Calculated properties

compound  symmetry  functional  result
Ba2GeTe5  Cm  r2SCAN+rVV10  volume of the unit cell 605.0 Å³; number of atoms in the cell 16
Ag5SiO4  Pnnm  HSEsol  volume of the unit cell (40 atoms) 552.0 Å³; volume per atom 13.80 Å³
Sc2Sb2SeTe5  Cm  PBE+D3(BJ)  volume of the unit cell 539.4 Å³; number of formula units Z 2; volume per atom 26.97 Å³
LaAgInGa2  Imm2  PET-OMAD-S (machine-learned potential)  volume of the unit cell (10 atoms) 216.0 Å³
Li3IrO4  Cmmm  DFT (r2SCAN)  volume of the unit cell (Z = 2) 143.8 Å³
Cu2SiTe4  I-42m  DFT (PBEsol)  volume of the unit cell (Z = 2) 367.6 Å³; volume per atom 26.26 Å³
Mg3Co4Si4  I-43m  MACE-MPA-0 (machine-learned potential)  volume of the unit cell (Z = 2) 327.9 Å³
Ga3AlPAs3  P3m1  hybrid DFT (HSE06)  volume of the unit cell 178.3 Å³; number of formula units Z 1
SrZr2O5  P63  DFT (r2SCAN)  volume of the unit cell 449.3 Å³; number of formula units Z 4
Ir3Rh5Sn4  Pm  DFT (PBEsol)  volume of the unit cell (Z = 1) 187.4 Å³; volume per atom 15.62 Å³
RbC  Immm  WC  volume of the unit cell (8 atoms) 232.2 Å³
PdPtTe2  R3m  optB88-vdW  volume of the unit cell (hexagonal axes, 12 atoms) 290.2 Å³